Simulation summary

| crystal | symmetry | case | method | remark | result |
|---|---|---|---|---|---|
| BeCeN3Pu | P21/m, No. 11 | - | r2SCAN meta-GGA | - | principal component of the electric field gradient at the beryllium site -0.39 ×10²¹ V/m²; Be quadrupolar asymmetry parameter η_Q 0.10; Be quadrupolar coupling magnitude 0.496 MHz; highest Be NQR frequency 0.248 MHz |
| O8P2W | C2/m, No. 12 | - | HSE06 hybrid DFT | - | electronic dielectric constant 3.20; index of refraction 1.79; optical birefringence 0.152; below-bandgap Fresnel reflectance 0.080; high-frequency polarizability α_∞ 13.5 Å³ per formula unit |
| CH3O4PZn | R-3 | - | r²SCAN+rVV10 shifted to the HSE06 gap | - | direct-transition absorption onset at α = 1 × 10⁴ cm⁻¹ 6.94 eV; calculated absorption edge offset above E_g 0.14 eV; direct-transition absorption onset at α = 10 × 10⁴ cm⁻¹ 7.77 eV; α at 589 nm (direct transitions only) 0.00 per μm; theoretical maximum power conversion efficiency of a 0.5 μm thick solar cell from direct absorption 0.0 % |
| cubic Lu2O3(110)/cubic Fe(110) interface | - | - | r²SCAN+rVV10 | this method missed its lab check | film material's bulk static relative permittivity normal to the interface 11.8; bulk-crystal electronic permittivity of the film material in the film's out-of-plane direction 3.94 |
| L21 Co2MnSi | - | Mn 2p level, reference: ferromagnetic MnP, in space group 62 | r2SCAN meta-GGA | - | Fermi-referenced E_B 638.42 eV; core-level ΔE_b -0.28 eV; initial-state shift -0.88 eV; final-state contribution to the CLS 0.60 eV |
| zinc-blende gallium arsenide | - | Si_As, in the growth regime where the defect forms most readily | r²SCAN with HSE06 band edges | - | formation energy with the Fermi level at midgap 0.26 eV |
| Mg2O3V | Immm, No. 71 | uniaxial [010] strain of -2% | r2SCAN meta-GGA | - | CBM effective mass 0.41 m₀ |
| Al2GaV5 | I4/mmm, No. 139 | - | r2SCAN meta-GGA | - | net magnetic moment μ 0.00 μB/atom |
| Au₃NbTe₄ | P4̄3m, no. 215 | dysprosium-on-gold substitution | HSE06 hybrid DFT | 4f levels left out | ε(+2/+1) − E_v 0.22 eV; E_c − ε(+2/+1) 1.36 eV; ε(+1/0) − E_v 0.82 eV; E_c − ε(+1/0) 0.76 eV |
| Hf5PdSn3 | P63/mcm, No. 193 | - | r2SCAN meta-GGA | - | principal component of the electric field gradient at the palladium site -4.59 ×10²¹ V/m²; Pd quadrupolar asymmetry parameter η_Q 0.00; Pd quadrupolar coupling magnitude 73.2 MHz; highest Pd NQR frequency 22.0 MHz; principal component of the electric field gradient at the tin site 6.60 ×10²¹ V/m²; Sn quadrupolar asymmetry parameter η_Q 0.25 |
| Ge2Rh2Th | I4/mmm, No. 139 | isolated Sn solute atom | r2SCAN meta-GGA | it replaces Ge; with a chemical potential of -0.73 eV for the replaced atom | solution enthalpy referenced to the pure solute element 0.15 eV |
| InIrO | P-3, No. 147 | - | r2SCAN meta-GGA | - | V/N 14.7 Å³ per atom |